With r²SCAN+U, we obtain for VO₂ (vanadium dioxide) [P1̄] a total spin moment of 0.00 μB per formula unit.
With r2SCAN, we obtain for I₄PdRb₂ [I4/mmm] a total spin moment of 0.00 μB per formula unit.
With OFR2, we obtain for Ti2Mo [I4/mmm] a total spin moment of 0.00 μB per formula unit.
With PBEsol, we obtain for CoFe₂Mn [P4/mmm] (remark: doubtful; other calculations of this phase find no net moment) a total spin moment of 2.85 μB per formula unit.
Calculations on RbSbSn [Imm2] with HSEsol yield a total spin moment of 0.00 μB per formula unit.
With rVV10, we obtain for kagome-staircase nickel orthovanadate (remark: in its own antiferromagnetic order) a total spin moment of 0.00 μB per formula unit.
With r2SCAN, we obtain for Al₃O₇SmSr [Cmm2] (remark: 4f moments left out) a total spin moment of 0.00 μB per formula unit.
With r2SCAN, we obtain for La₂O₅Zn₂ [Pnma] a total spin moment of 0.00 μB per formula unit.
Calculations on MgSrZn [Pnma] with PBE yield a total spin moment of 0.00 μB per formula unit.
With HSE06, we obtain for ZnS₂O₇ (zinc disulfate) [P1] a total spin moment of 0.00 μB per formula unit.
With HSE06, we obtain for double perovskite Ba₂DyO₆Sb (remark: other calculations of this phase find no net moment) a total spin moment of 5.0 μB per formula unit.
Calculations on CuHfRbTe₃ [P2₁/m] with r2SCAN yield a total spin moment of 0.00 μB per formula unit.
With HLE17, we obtain for AuCu3-type Sn₃U (remark: not the ground state; doubtful) a total spin moment of 3.45 μB per formula unit.
Calculations on Fe₃Ni₆Zn [P2₁/m] with r2SCAN yield a total spin moment of 12.37 μB per formula unit.
With r2SCAN, we obtain for Li2BaGa2Ge2 [R-3m] a total spin moment of 0.00 μB per formula unit.
With r²SCAN+rVV10, we obtain for TcBr₃ (technetium tribromide) [P6₃/mcm] a total spin moment of 0.00 μB per formula unit.
With r2SCAN, we obtain for Be₄NaP₄Sc [P3̄m1] a total spin moment of 0.00 μB per formula unit.
With r2SCAN, we obtain for Ba₃Mo₂Nb₂O₁₂ [P4/mmm] a total spin moment of 0.32 μB per formula unit.
With AM05, we obtain for CoGa [P2₁3] a total spin moment of 0.00 μB per formula unit.
Calculations on Ba2Pt2Al [C2/c] with r2SCAN yield a total spin moment of 0.00 μB per formula unit.
With r2SCAN, we obtain for LiSrVO₄ (lithium strontium vanadate) [C2/m] a total spin moment of 0.00 μB per formula unit.
With r2SCAN, we obtain for K₂SiSn [C2/c] a total spin moment of 0.00 μB per formula unit.
With HSEsol, we obtain for C49 TiSi2 [Cmcm] a total spin moment of 0.00 μB per formula unit.
Calculations on BiMgPuO6 [P-31c] with r2SCAN yield a total spin moment of 0.00 μB per formula unit.